DFT results

Q: What does r²SCAN give for GaLi13Nb14O28 in P-3, trigonal?
A: The magnetic moment per formula unit is 0.00 μB.

Task: estimate the r²SCAN result for Fe3Ni2N in P4132.
Answer: magnetic moment per formula unit 9.45 μB

Task: estimate the PBE result for Fe3Ge2Mg in P6/mmm, hexagonal.
Answer: magnetic moment per formula unit 0.00 μB

Task: estimate the r²SCAN result for Br2Ni in R-3m, rhombohedral (remark: other calculations of this phase find no net moment).
Answer: magnetic moment per formula unit 2.00 μB

Q: What does HSE06+D3 give for B2Ni3O6 in Pnnm, orthorhombic (remark: D3 may have made this false; in its own antiferromagnetic order)?
A: The magnetic moment per formula unit is 0.00 μB.

Task: estimate the r²SCAN result for Ca2N5PW in P4/nmm, tetragonal.
Answer: magnetic moment per formula unit 0.00 μB

Task: estimate the PBE result for Ag2CuMg3Pr3 in P-62m, hexagonal (remark: 4f moments left out).
Answer: magnetic moment per formula unit 0.00 μB

Q: What does LDA give for hexagonal FeTe (remark: other calculations of this phase find no net moment)?
A: The magnetic moment per formula unit is 1.38 μB.

Task: estimate the SCAN+rVV10 result for Ti3Cr2C2N3 in R3m (remark: another spin order may be lower).
Answer: magnetic moment per formula unit 4.82 μB

Task: estimate the r2SCAN+U result for Cu3NiO5 in P-1, triclinic (remark: the magnetic order is undecided).
Answer: magnetic moment per formula unit 0.00 μB

Task: estimate the r²SCAN result for O12PbY6 in P-1, triclinic.
Answer: magnetic moment per formula unit 1.00 μB

Task: estimate the r²SCAN result for CdO6Pt3 in Cmmm, orthorhombic.
Answer: magnetic moment per formula unit 0.00 μB

Q: What does vdW-DF-cx give for GaSe in Pnnm?
A: The magnetic moment per formula unit is 0.00 μB.

Q: What does PBEsol give for Ca2Pd3Sb in R-3m, rhombohedral?
A: The magnetic moment per formula unit is 0.00 μB.

Task: estimate the r2SCAN+rVV10 result for ReSi2O3(PO4)3 in P-1.
Answer: magnetic moment per formula unit 0.00 μB

Task: estimate the r²SCAN result for O2Si in Pna21, orthorhombic.
Answer: magnetic moment per formula unit 0.00 μB

Task: estimate the optB88-vdW result for CaCo2Si4O12 in C2 (remark: other calculations of this phase find no net moment).
Answer: magnetic moment per formula unit 7.92 μB

Task: estimate the HSE06 result for BiK2ScTe4 in P2/c, monoclinic.
Answer: magnetic moment per formula unit 0.00 μB

Task: estimate the r2SCAN+U result for Br5KPu in C2/c, monoclinic.
Answer: magnetic moment per formula unit 4.00 μB

Task: estimate the PW91 result for CdNiS2 in R3m, rhombohedral (remark: another spin order may be lower).
Answer: magnetic moment per formula unit 1.15 μB

Q: What does r²SCAN give for Pt3Te8 in P-3m1, trigonal?
A: The magnetic moment per formula unit is 0.00 μB.

Q: What does r²SCAN give for As7Li2Te12 in Cm, monoclinic?
A: The magnetic moment per formula unit is 0.00 μB.

Q: What does r²SCAN give for K2AgCrF6 in Fm-3m (remark: other calculations of this phase find no net moment)?
A: The magnetic moment per formula unit is 3.0 μB.

Task: estimate the r²SCAN result for famatinite Cu3SbS4 in I-42m.
Answer: magnetic moment per formula unit 0.00 μB

Q: What does r²SCAN give for AsFe2Ni8 in C2/m, monoclinic?
A: The magnetic moment per formula unit is 10.73 μB.

Task: estimate the PBE result for Ti9Rh7 in Pm-3m.
Answer: magnetic moment per formula unit 0.00 μB

Task: estimate the r²SCAN result for Fe3Nb5 in Im-3m, cubic.
Answer: magnetic moment per formula unit 3.79 μB

Q: What does HSE06 give for O2PbZn in Pbca, orthorhombic?
A: The magnetic moment per formula unit is 0.00 μB.

Q: What does PBEsol give for KLaRu2O6 in P4/mmm (remark: doubtful; another spin order may be lower)?
A: The magnetic moment per formula unit is 0.74 μB.

Task: estimate the r²SCAN result for O2Po in P63/mmc, hexagonal (remark: the magnetic order is undecided).
Answer: magnetic moment per formula unit 0.17 μB

Task: estimate the PBEsol result for Al2InSb4Ti in I-4, tetragonal (remark: another spin order may be lower).
Answer: magnetic moment per formula unit 0.98 μB

Task: estimate the r²SCAN result for SrRhPtSi in Cmcm.
Answer: magnetic moment per formula unit 0.00 μB